{"compound": "ordered MgSe0.8S0.2", "space_group": "Immm, no. 71", "method": "DFT (r2SCAN)", "electric field gradient (EFG) Vzz at sulfur nuclei [×10²¹ V/m²]": 1.24, "(Vxx − Vyy)/Vzz at the S site": 0.44, "magnitude of the S quadrupole coupling constant [MHz]": 2.08, "maximum sulfur nuclear quadrupole resonance (NQR) frequency [MHz]": 1.07}
{"compound": "CCu3LaO5", "space_group": "P3m1, no. 156", "method": "r2SCAN+rVV10", "crystal density [g/cc]": 4.70, "energy relative to the most stable decomposition products [meV/atom]": 180, "cohesive energy (E_coh) [eV per atom]": 5.40}
{"compound": "WFe4Pd", "space_group": "F-43m", "method": "DFT (r2SCAN)", "real part of the dielectric constant at a wavelength of 633 nm": -1.8, "dielectric loss factor ε″ at 633 nm wavelength": 29}
{"compound": "AgAuLa2", "space_group": "R3m, no. 160", "method": "DFT (r2SCAN)", "formation enthalpy [eV per atom]": -0.41}
{"compound": "BC4CsN4", "space_group": "I4_1/a, no. 88", "method": "DFT (r2SCAN)", "electric field gradient (EFG) Vzz at cesium nuclei [×10²¹ V/m²]": -1.91, "(Vxx − Vyy)/Vzz at the Cs site": 0.00, "magnitude of the Cs quadrupole coupling constant [MHz]": 0.158, "maximum cesium nuclear quadrupole resonance (NQR) frequency [MHz]": 0.034, "electric field gradient (EFG) Vzz at boron nuclei [×10²¹ V/m²]": 0.014, "(Vxx − Vyy)/Vzz at the B site": 0.00}
{"compound": "ordered Mg0.5Cd0.5Te", "space_group": "R3m, no. 160", "system": "Al-for-Mg substitution (Al_{Mg}), in the growth that favours it most", "method": "r2SCAN+rVV10 with HSE06 band edges", "defect formation enthalpy with the Fermi energy at midgap [eV]": 0.05}
{"compound": "Cl6DyKV", "space_group": "P-31c, no. 163", "method": "r2SCAN+U+rVV10", "centre of gravity of the occupied Cl 3p states with respect to the top of the valence band [eV]": -3.48}
{"compound": "Ga3AlN2P2", "space_group": "Cm", "system": "+1.5% uniaxial strain along [010]", "method": "DFT (r2SCAN)", "energy difference ΔE with respect to the unstrained lattice [meV/atom]": 2.137, "uniaxial stress σ (positive in tension) [GPa]": 2.970}
{"compound": "a-Si-Zr-La-O-N (cation ratio Si:Zr:La = 66:19:15, N/(N+O) = 0.59)", "method": "r2SCAN+rVV10", "remark": "a learned potential made the glass", "harmonic vibrational heat capacity per unit mass at 100 K [J/(g K)]": 0.176, "harmonic vibrational heat capacity per unit mass at 150 K [J/(g K)]": 0.279, "harmonic vibrational heat capacity per unit mass at 200 K [J/(g K)]": 0.368, "harmonic vibrational heat capacity per unit mass at 250 K [J/(g K)]": 0.441, "harmonic vibrational heat capacity per unit mass at 300 K [J/(g K)]": 0.501, "harmonic vibrational heat capacity per unit mass at 400 K [J/(g K)]": 0.589}
{"compound": "AsCuTe", "space_group": "Pnma, no. 62", "method": "DFT (r2SCAN)", "formation enthalpy [eV per atom]": -0.07}
{"compound": "Cu2F12Ra2V", "space_group": "P-1, no. 2", "method": "r2SCAN+U", "formation enthalpy [eV per atom]": -3.07}
{"compound": "ordered CaPd2Ge0.5Si0.5", "space_group": "P-3m1, no. 164", "method": "DFT (r2SCAN)", "magnitude of the Ge quadrupole coupling constant [MHz]": 47.6, "maximum germanium nuclear quadrupole resonance (NQR) frequency [MHz]": 7.93, "electric field gradient (EFG) Vzz at silicon nuclei [×10²¹ V/m²]": 4.06, "(Vxx − Vyy)/Vzz at the Si site": 0.00}
{"compound": "LiHoMgWN4", "space_group": "Pna21", "method": "DFT (r2SCAN)", "K0 [GPa]": 87}
{"compound": "RbLa2C6O6N6Cl", "space_group": "P63/m", "method": "DFT (r2SCAN)", "C–O nearest-neighbor distance [Å]": 1.29, "C–N nearest-neighbor distance [Å]": 1.34, "La–O nearest-neighbor distance [Å]": 2.62, "La–Cl nearest-neighbor distance [Å]": 2.91, "Rb–O nearest-neighbor distance [Å]": 2.98}
{"compound": "ordered Hg0.4Zn0.6S0.2Se0.8", "space_group": "R3m, no. 160", "system": "+2.4% biaxial strain in the (11-20) plane", "method": "DFT-PBEsol", "lowest optical-branch frequency at the BZ center (negative for an imaginary mode) [cm-1]": 21.33}
{"compound": "Cu4La4O4SSe3", "space_group": "P4mm, no. 99", "method": "DFT (r2SCAN)", "average phonon frequency of the La atoms [cm-1]": 135, "average phonon frequency of the Cu atoms [cm-1]": 91, "average phonon frequency of the O atoms [cm-1]": 376, "average phonon frequency of the Se atoms [cm-1]": 137, "average phonon frequency of the S atoms [cm-1]": 220}